Calculated properties

Q: What does r2SCAN give for ZrMoMn4 [F-43m]?
A: The density of states at the Fermi level is 0.63 per eV per atom.

Q: What does r2SCAN give for the (110) surface of Ca3Ni2O7 [Cmc21] (ending in O (out of CaO) over Ca (out of CaO) and O, from the bulk band edges)?
A: The surface electron affinity (EA) is 5.70 eV.

Q: What does r²SCAN + SOC give for MnFe3 [P6_3/mmc]?
A: The MCA constant is -0.20 MJ/m³, the magnetic anisotropy energy (MAE) is -0.015 meV per magnetic atom and the net spin magnetization is 0.73 T.

Q: What does r²SCAN+rVV10 give for Ti5S8 [Pm]?
A: The incompressibility is 54 GPa.